According to PBEsol, InGaAl2Sb4 (space group I-4) has a unit cell volume (16 atoms) of 484.2 Å³ and a volume per atom of 30.26 Å³.
According to r2SCAN+rVV10, Li$_{2}$B$_{2}$O$_{8}$H$_{4}$ (space group P2$_{1}$/c, No. 14) has a conventional cell volume of 266.2 Å³, a number of atoms in the cell of 32 and a volume per atom of 8.320 Å³.